Simulation summary

Compound & Space group & Theory & Remark & Result \\
\hline
SrHf0.25Ti0.75O3/BaTiO3 on BaTiO3(001) & - & a dielectric-dependent hybrid+SOC & this method failed a lab check: barrier for electrons & ΔE$_c$ (BaTiO$_3$ relative to SrHf$_{0.25}$Ti$_{0.75}$O$_3$) -0.241 eV \\
Mg$_2$Pb$_4$SSe$_4$Te & C2/m, No. 12 & HSE06 & - & calculated bandgap energy 0.9 eV \\